PBEsol predicts that ordered W0.5Mo0.5 [#67] has a cell volume (8 atoms) of 123.9 Å³.
SevenNet-l3i5 (machine-learned potential) gives Ni4IrPdGe2 [P-4m2] a unit cell volume (8 atoms) of 103.0 Å³ and a volume per atom of 12.87 Å³.
vdW-DF3-opt2 predicts that NaGeSb [P63mc] has a volume of the conventional unit cell (6 atoms) of 166.1 Å³.
r2SCAN predicts that BiFe2O [#141] has a volume of the conventional unit cell of 283.7 Å³ and a number of atoms in the cell of 16.